Within r2SCAN shifted to the HSE06 gap, zinc rhodium oxide (space group Fd3̄m) is found to have a photon energy hν at the 10 per micron onset of direct absorption of 3.16 eV, an α at 589 nm (direct transitions only) of 0.00 per μm and a maximum theoretical PV efficiency for a 0.5-micrometer-thick absorber (direct absorption only) of 4.4 %.
Rb₂InNpO₆ (rubidium indium neptunium oxide) (space group Fm3̄m) was studied in r2SCAN shifted to the HSE06 gap, where its photon energy hν at the 10 per micron onset of direct absorption equals 3.78 eV, its α at 589 nm (direct transitions only) equals 0.00 per μm and its maximum theoretical PV efficiency for a 0.5-micrometer-thick absorber (direct absorption only) equals 1.7 %.